Simulation summary

PET-OMAD-S (machine-learned potential) predicts that Zn5S4Te in P3m1 (-3% uniaxial strain along [1-100]) (remark: without LO-TO splitting) has an ω_max(Γ) of 345 1/cm.
r²SCAN predicts that CaMgZn11 in C2/m has a real part of the dielectric constant at a wavelength of 633 nm of -25 and an ε″(633 nm) of 32.
r2SCAN+U gives BaV4O9 in P2/c (at 600 K) a phonon frequency below which 50% of the heat is carried for a grain size of 100 nm of 69 1/cm and a phonon frequency below which 90% of the heat is carried for a grain size of 100 nm of 311 1/cm.
Measurements on undoped ZnCu2GeS4 (orthorhombic, Pmn21) find a band gap of 2.0 eV. RS-DDH predicts that Bi incorporated on the S sublattice (site 1 of 3) in wurtzite-stannite ZnCu2GeS4 (sublattice concentration 1/16) has a theoretical maximum gap around the Fermi energy of 0.710 eV, a theoretical gap between the highest occupied and lowest unoccupied levels of 0.710 eV, a total magnetic moment per cell of 1 Bohr magnetons and a maximum local spin moment of 0.220 Bohr magnetons.
r²SCAN gives AlAu5Hf in No. 123 an average volume per atom of 18 A^3/atom.
HSE06 gives MnAcNdLaPO3Te in No. 129 a ρ_calc of 6.80 g cm⁻³ and an energy relative to competing phases of 5 meV atom⁻¹.
r²SCAN predicts that AlTa6Sb in No. 200 has a net spin moment of 0.0 μB/atom.
HSE06 gives the (11-20) surface of Cu4SnP10 in R3m (ending in half a plane of Cu2P6 over Cu2SnP4, from the bulk band edges) a surface ionisation energy of 6.0 eV.
r2SCAN+rVV10 with HSE06 band edges predicts that the Ir(001)–M′-fergusonite-structured YTaO4(010) interface has a Schottky barrier Φ_n of 1.57 eV.
r2SCAN+rVV10 gives Ba6BiSe4 in Cmcm a modulus of rigidity of 17.8 GPa, a modulus of elasticity in tension of 45.1 GPa, a Poisson's ratio of 0.27, a ρ_calc of 5.17 g cm⁻³, a B of 32.4 GPa and a universal anisotropic index of 0.44.
r2SCAN+rVV10 with HSE06 band edges gives a SiC2N4(110)/CuAlSe2(110) heterostructure a valence band discontinuity ΔE_v (positive if higher in SiC2N4) of -2.87 eV and a conduction band discontinuity ΔE_c (positive if higher in SiC2N4) of 0.382 eV.
r²SCAN gives ordered Sr1.5Ca0.5UN3 in No. 12 an E_hull of 25 meV atom⁻¹, an E_coh per atom of 5.34 eV atom⁻¹, a ρ_calc of 7.28 g cm⁻³ and a formation energy per atom including spin-orbit coupling of -1.434 eV atom⁻¹.